Na25ZrNb7O32 [P1] (element: Na) was studied in DFT (r2SCAN), where its binding energy of the loosest Na atom equals 1.68 eV, its voltage for the loosest Na atom equals 1.68 V, its volume that the loosest Na atom takes up equals 10.1 Å³, its change of the cell's net moment with one Na atom removed equals 1 μB and its voltage at which the first Na leaves equals 1.68 V.